6H-perovskite Ba3MgSb2O9 / DFT (r2SCAN) / unit cell volume: 429.9 Å³ / number of atoms in the cell: 30 / volume per atom: 14.33 Å³